{"formula": "SrZrSi2O7", "sg": "C2", "xc": "r²SCAN", "electron polaron coupling constant α": 6.28, "hole Fröhlich parameter α_h": 6.67, "average LO phonon energy [meV]": 63}
{"formula": "Pb2WO5", "sg": "C2/m", "xc": "r²SCAN", "electron polaron coupling constant α": 4.28, "stabilisation energy of the electron polaron [meV]": 146, "hole Fröhlich parameter α_h": 6.92, "average LO phonon energy [meV]": 32}
{"formula": "SiOF2", "sg": "Pbcm", "xc": "r2SCAN+rVV10 and r2SCAN", "electron polaron coupling constant α": 2.03, "stabilisation energy of the electron polaron [meV]": 172, "electron-polaron mass m_pol [m₀]": 0.84, "hole Fröhlich parameter α_h": 5.17, "polaron binding energy for holes [meV]": 457, "average LO phonon energy [meV]": 82}
{"formula": "monoclinic Cu2SiS3", "sg": "Cc", "xc": "r²SCAN", "electron polaron coupling constant α": 0.215, "stabilisation energy of the electron polaron [meV]": 11, "electron-polaron mass m_pol [m₀]": 0.30, "average LO phonon energy [meV]": 49}
{"formula": "SbSBr", "sg": "Pnma", "xc": "r2SCAN+rVV10 and r2SCAN", "electron polaron coupling constant α": 2.25, "stabilisation energy of the electron polaron [meV]": 40, "electron-polaron mass m_pol [m₀]": 0.72, "hole Fröhlich parameter α_h": 2.84, "polaron binding energy for holes [meV]": 52, "hole polaron effective mass [m₀]": 1.4}
{"formula": "double perovskite La2MgSnO6", "xc": "r²SCAN", "electron polaron coupling constant α": 2.35, "stabilisation energy of the electron polaron [meV]": 152, "electron-polaron mass m_pol [m₀]": 1.1, "hole Fröhlich parameter α_h": 3.55, "polaron binding energy for holes [meV]": 233, "hole polaron effective mass [m₀]": 3.4}
{"formula": "Na3SbO4", "sg": "P2/c", "xc": "r²SCAN", "electron polaron coupling constant α": 2.52, "stabilisation energy of the electron polaron [meV]": 134, "electron-polaron mass m_pol [m₀]": 0.67, "hole Fröhlich parameter α_h": 10.9, "average LO phonon energy [meV]": 51}
{"formula": "MgIn2TiO6", "sg": "R3", "xc": "r²SCAN", "electron polaron coupling constant α": 1.50, "stabilisation energy of the electron polaron [meV]": 119, "electron-polaron mass m_pol [m₀]": 0.62, "average LO phonon energy [meV]": 77}
{"formula": "Rb3Sc2Cl9", "sg": "R-3c", "xc": "r2SCAN+rVV10 and r2SCAN", "electron polaron coupling constant α": 18.7, "hole Fröhlich parameter α_h": 6.88, "average LO phonon energy [meV]": 22}
{"formula": "Ca2(SO3)2·H2O", "sg": "Pbcn", "xc": "r²SCAN", "electron polaron coupling constant α": 6.46, "average LO phonon energy [meV]": 51}
{"formula": "BaSc2F8", "sg": "C2", "xc": "r²SCAN", "electron polaron coupling constant α": 20.2, "hole Fröhlich parameter α_h": 18.7, "average LO phonon energy [meV]": 47}
{"formula": "Ga2AlSb3", "sg": "I-4m2", "xc": "r2SCAN+rVV10 and r2SCAN", "electron polaron coupling constant α": 0.034, "stabilisation energy of the electron polaron [meV]": 1.0, "electron-polaron mass m_pol [m₀]": 0.062, "hole Fröhlich parameter α_h": 0.077, "polaron binding energy for holes [meV]": 2.4, "hole polaron effective mass [m₀]": 0.32}